First-principles data

r2SCAN meta-GGA predicts that PdIn (Pm-3m) has a conventional cell volume of 35.06 Å³, a number of formula units Z of 1 and a volume per atom of 17.53 Å³.
PET-OMat-S (machine-learned potential) gives monoclinic AuSnSbTe₃ (No. 11) a conventional cell volume of 380.3 Å³ and a number of atoms in the cell of 12.
GFN1-xTB (tight binding) gives brookite TiO₂ a conventional cell volume (24 atoms) of 230.6 Å³.
PET-OMAD-S (machine-learned potential) gives rhombohedral TaNiSi₄ (No. 166) a cell volume (hexagonal axes) of 263.5 Å³ and a number of atoms in the cell of 18.
r2SCAN meta-GGA gives tetragonal AcOCl (No. 129) a cell volume V (Z = 2) of 129.4 Å³ and a volume per atom of 21.57 Å³.
r2SCAN meta-GGA gives orthorhombic NaLaRh₂O₆ (No. 31) a cell volume V (Z = 2) of 232.2 Å³.
PET-OMAD-S+D3(BJ) (machine-learned potential) gives Zr2Sn2S5Se3 (Pm) a unit cell volume of 262.8 Å³, a number of formula units Z of 1 and a volume per atom of 21.90 Å³.
PET-OMat-S (machine-learned potential) predicts that monoclinic CuAg₃Cd₂Sn₂Se₈ (No. 5) has a volume of the unit cell (32 atoms) of 894.4 Å³.